Computed values

According to r2SCAN+rVV10, Ca4BiI5 (calcium bismuth iodide) [C2/m] has a net moment of 0.00 μB/formula unit.

At the r²SCAN level, YCo2NiZn2 [Cmmm] shows a net moment of 0.00 μB/formula unit.

According to r²SCAN, Li2HfH4 (lithium hafnium hydride) [R-3m] has a net moment of 0.00 μB/formula unit.

According to r²SCAN, silver copper sulfide (AgCuS) [P2_1/m] has a net moment of 0.00 μB/formula unit.

At the r2SCAN+rVV10 level, sodium hydrogen sulfide (NaSH) [Imm2] shows a net moment of 0.00 μB/formula unit.

At the r²SCAN level, intermetallic Nb3Hg [Pm-3n] shows a net moment of 0.66 μB/formula unit.

According to r²SCAN, intermetallic NbNi4 [R-3m] (remark: another spin order may be lower) has a net moment of 2.62 μB/formula unit.

According to r²SCAN, Zn16Zr15TiN32 [P1] has a net moment of 0.00 μB/formula unit.